Simulation summary

1. In2AlPSb2 in I-4m2: PBEsol+D3 volume of the conventional unit cell (Z = 2) 346.0 Å³
2. CaCuZnAl in R3m: vdW-DF3-opt2 unit cell volume (hexagonal axes) 233.9 Å³, number of formula units Z 3
3. RbAgH2Br4 in I222: DFT (r2SCAN) unit cell volume (16 atoms) 448.3 Å³
4. SnGe4Se2Te3 in R3m: PET-MAD-S 1.6 (machine-learned potential) (remark: doubtful: it relaxed to a cell whose proportions differ from the given one's by over 8%) volume of the unit cell (hexagonal axes, 30 atoms) 815.6 Å³
5. MnPdC in R3m: DFT (r2SCAN) conventional cell volume (hexagonal axes) 103.2 Å³, number of atoms in the cell 9
6. CaNi2Si3 in P4mm: DFT (r2SCAN) unit cell volume 267.1 Å³, number of formula units Z 3
7. Ta2Pd in P4/nmm: DFT (r2SCAN) unit cell volume (6 atoms) 101.5 Å³
8. K2Ba2Pt in P3m1: r2SCAN+rVV10 unit-cell volume (10 atoms) 549.4 Å³, volume per atom 54.94 Å³
9. V2Ir5Mn in Amm2: PET-OMat-S (machine-learned potential) volume of the unit cell 218.7 Å³, number of formula units Z 2, volume per atom 13.67 Å³
10. CsTlSnCl5Br in Imm2: r2SCANh unit cell volume 552.6 Å³, number of formula units Z 2
11. CuAs2O4 in P42/mbc: vdW-DF2 cell volume 472.4 Å³, number of formula units Z 4
12. AgZn6Ga6 in Immm: DFT (r2SCAN) cell volume V (26 atoms) 435.0 Å³